Task: estimate the r²SCAN result for monoclinic ScZn₁₁Si (C2/m).
Answer: Sc-site Vzz 1.15 ×10²¹ V/m², EFG asymmetry parameter η at the Sc site 0.21, Sc quadrupolar coupling constant CQ (absolute value) 6.10 MHz, maximum scandium nuclear quadrupole resonance (NQR) frequency 1.30 MHz, Si-site Vzz 0.62 ×10²¹ V/m² and EFG asymmetry parameter η at the Si site 0.45

Task: estimate the r²SCAN result for orthorhombic Sc₃NiSn₂ (Pnma).
Answer: Ni-site Vzz 4.34 ×10²¹ V/m², EFG asymmetry parameter η at the Ni site 0.49, Ni quadrupolar coupling constant CQ (absolute value) 17.0 MHz and maximum nickel nuclear quadrupole resonance (NQR) frequency 8.83 MHz

Task: estimate the Stillinger-Weber (force field) result for tetragonal CdZn₂STe₂ (I-4m2) (ε_[001] = +3%, uniaxial).
Answer: minimum optical phonon frequency ω_min at the Γ point (imaginary modes negative) 69.66 cm^-1

Task: estimate the r2SCAN+rVV10 result for Rb2KNpCl8 (P2/m).
Answer: enthalpy of formation -2.05 eV atom⁻¹

Q: What does r²SCAN give for triclinic Sr₄PbPt₄O₁₁ (P-1)?
A: The me* along [01−1] is 0.52 m0, the me* at 4° from the (100) plane normal is 0.87 m0 and the electron effective mass at 4° from [011] is 1.1 m0.

Q: What does r2SCAN with the RPA's correction give for a neutral Pd vacancy in YPd (Pm-3m)?
A: The RPA-corrected palladium vacancy formation energy is 2.03 eV.

Q: What does r²SCAN give for tetragonal ordered YCu₂Ga₀.₅Al₁.₅ (P-4m2)?
A: The mean net atomic charge of Y from Bader analysis is 1.70 e, the mean net atomic charge of Cu from Bader analysis is -1.61 e, the mean net atomic charge of Ga from Bader analysis is -0.33 e and the mean net atomic charge of Al from Bader analysis is 1.12 e.

Task: estimate the r²SCAN result for tetragonal ordered Mg₂In₂.₅Al₀.₅ (P4/mmm).
Answer: shortest In–Al bond length 3.07 angstrom and shortest Mg–In bond length 3.15 angstrom